First-principles data

r2SCAN+D3(BJ) gives PtNiTe4 in C2/m a density of states within about 0.2 eV of the Fermi level of 0.469 states/eV per atom.
HSE06 predicts that Pr2CuN3 in #71 has a density of states within about 0.2 eV of the Fermi level of 0.223 states/eV per atom, a spin polarisation near the Fermi level of 61.01 % and a largest spin moment on one atom of 1.758 μB.
PBEsol gives TiC in P-6m2 a density of states within about 0.2 eV of the Fermi level of 0.184 states/eV per atom and a mean Fermi velocity of 2.593 10⁵ m/s.
optPBE-vdW gives the BaPdGeSi2 (100) surface in #107 (4.4 Å thin film) (remark: doubtful) a density of states within about 0.2 eV of the Fermi level of 0.534 states/eV per atom.